compound & space group & case & method & remark & result \\
\hline
BiAu3S4 & I-42m & - & MS1 & - & volume per atom 24.1 Å³/atom \\
C24H22K2O12P4 & P-1 & - & r²SCAN+rVV10 & - & electron effective mass 10.00 m_0 \\
monoclinic As2Te3 (100) with a cubic Ge (100) overlayer & - & - & r²SCAN+rVV10 with HSE06 band edges & - & valence-band offset (Ge minus As2Te3) 0.488 eV; conduction-band offset (Ge minus As2Te3) 0.494 eV \\
Ga6Mn2Hf3 & Pmmn & (102) slab & DFT-r2SCAN & - & surface energy 1.60 J/m² \\
In2AlGaAs2Sb2 & Pm & -3% biaxial strain in the (001) plane & DFT-r2SCAN & - & total energy per atom referenced to zero strain 19.08 meV per atom; direction-averaged in-plane stress σ_ip (positive for tension) -3.531 GPa \\
4H-barium manganite & - & - & r²SCAN with spin–orbit coupling & - & orbital moment of Mn for a-axis magnetisation -0.014 μ_B \\
VSc2Te4 & Cm & - & r²SCAN+rVV10 & - & Sc-projected mean phonon frequency 193 cm⁻¹; V-projected mean phonon frequency 171 cm⁻¹; Te-projected mean phonon frequency 107 cm⁻¹ \\
BeLi2SiTe4 & I-4 & - & r²SCAN+rVV10 & - & gravimetric heat capacity at constant volume (298 K) 0.315 kJ/(kg K) \\
Pt3NiSc2 & Cmmm & - & DFT-r2SCAN & - & CIELAB lightness 79; CIELAB red-green coordinate a* -2; CIELAB b* 1; C*_ab 2 \\
GaIn2TeSe2 & P3m1 & +0.8% uniaxial deformation along [11-20] & r²SCAN+D3(BJ) & - & computed E_gap 0.47 eV \\
Zr0.5Al0.5B2 & P6/mmm & random substitutional alloy & DFT-r2SCAN & - & average Al–B nearest-neighbor distance 2.47 Å; average Zr–B nearest-neighbor distance 2.51 Å \\
ordered Hf0.5Zr0.5O2 & P-4m2 & (101) slab & DFT-r2SCAN & - & surface energy 1.31 J/m² \\
Ti2Ba3O7 & Imm2 & (010) plane strained biaxially by -3% & HSE06+BSE & - & E_b (lowest direct exciton) 0.455 eV; excitation energy of the lowest-lying bright excitonic state 3.053 eV; n at 589 nm including e–h interaction 2.366 \\
Pt14PdGe & Cmmm & - & DFT-r2SCAN & - & Ge NQCC (absolute value) 20.0 MHz; highest Ge NQR frequency 3.33 MHz \\
Ga2PdCaSi & Cmcm & - & DFT-r2SCAN & - & per-atom electron population of the occupied Pd(4d) states 9.3; palladium 4d band centre (filled states only, Fermi level at zero) -3.90 eV; per-atom electron population of the occupied Ga(4s) states 1.2; gallium 4s band centre (filled states only, Fermi level at zero) -6.73 eV; per-atom electron population of the occupied Ga(4p) states 2.3; gallium 4p band centre (filled states only, Fermi level at zero) -3.89 eV \\
C9H7ClF3NO4S & P-1 & - & r²SCAN+rVV10 & - & elastic modulus c24 -2.0 GPa; elastic modulus c25 -1.5 GPa; elastic modulus c26 0.9 GPa; elastic modulus c34 -2.6 GPa; elastic modulus c35 2.9 GPa; elastic modulus c36 1.9 GPa \\
HgLiBr3 & C2/m & - & PET-OMat-S+D3(BJ) (machine-learned potential) & - & lowest zone-center optical phonon frequency (negative if imaginary) 13.75 cm⁻¹ \\
SrTeO4 (strontium tellurate) & Pbcn & at 600 kelvin & DFT-r2SCAN & - & phonon thermal conductivity in the a direction inside one 100 nm grain 1.4 W m-1 K-1; grain-interior phonon thermal conductivity parallel to b at 100 nm grain size 0.93 W m-1 K-1; lattice contribution to the thermal conductivity along c within one grain of size 100 nm 1.8 W m-1 K-1 \\
hexagonal TaB2 (10-11)/monoclinic Gd3BiO3 (001) & - & - & r²SCAN+rVV10 & this method failed a lab check: work of separation & ideal work of separation 1.23 J/m² \\
TiAg2I6O18 & R-3 & - & DFT-r2SCAN & - & energy separation ΔE to the next valence band 0.00 eV \\
SnNi3Se4 & C2 & - & DFT-HSE06 & - & maximum magnitude of the atomic-sphere moment μ(Ni) 1.12 μ_B \\
AlCuP2Se6 & R3 & - & DFT-HSE06 & - & computed direct band gap 2.35 eV; computed band gap with SOC 2.23 eV \\
monoclinic gallium(III) oxide & - & Li-on-Ga substitution paired with a Zn-on-Ga substitution (Li_Ga–Zn_Ga) & DFT-HSE06 & the host may rearrange around Li_Ga–Zn_Ga(+1) & E_bind (Fermi level at the host's own trapped hole's level, energy cost of separating the pair) 0.64 eV \\
Cu2MgMn4P6O24 & P1 & - & r²SCAN+U & - & saturation magnetisation μ_0M_s 0.37 T \\
W3Bi17O34 & P1 & - & DFT-HSE06 & - & maximum magnitude of the atomic-sphere moment μ(W) 0.33 μ_B \\
Y2Cu2Sn & Cmmm & - & DFT-r2SCAN & - & yttrium electric field gradient (V_zz) -1.33 ×10²¹ V/m²; EFG asymmetry parameter η at the Y site 0.01; copper electric field gradient (V_zz) 5.79 ×10²¹ V/m²; EFG asymmetry parameter η at the Cu site 0.62; Cu NQCC (absolute value) 30.8 MHz; highest Cu NQR frequency 16.4 MHz \\
Sc3YAs4 & Cmmm & - & DFT-r2SCAN & - & G-modulus 59.5 GPa; elastic modulus 146 GPa; Poisson coefficient 0.23; calculated density 5.04 g/cc; bulk modulus (K) 88.5 GPa; universal anisotropy index A^U 0.37 \\
GaSrBaSi & Amm2 & - & DFT-r2SCAN & - & CIELAB lightness 71; CIELAB red-green coordinate a* -3; CIELAB b* 2; C*_ab 4 \\
Ni4LaSb2 & P42/mnm & - & DFT-r2SCAN & metallic, and in good metals electrons carry most of the heat & ratio of bulk modulus to shear modulus 2.58; speed of sound (longitudinal) 4.60 km/s; transverse sound velocity 2.32 km/s; average speed of sound 2.61 km/s; θ_D 301 K; κ_L,min 0.77 W m-1 K-1 \\
Pt2Rh & Immm & - & DFT-r2SCAN & - & ε_1 at 633 nm -24; imaginary permittivity ε″ at 633 nm 28 \\
ordered Sc0.5Ga0.5N & R-3m & neutral Ga vacancy defect (v_Ga), supercell of 28 atoms & DFT-r2SCAN & doubtful: the moment doesn't fit the electron count, so bands are partly filled on this k-mesh & total magnetic moment per cell 1.607 μ_B; maximum local spin moment 0.178 μ_B \\
beta-gallium dibromide & - & - & r²SCAN+rVV10 & - & formation enthalpy -0.81 eV atom⁻¹ \\